At the TASK level, a (10-10) film of CdO (about 13 Å thick) shows an electron affinity of 4.39 eV.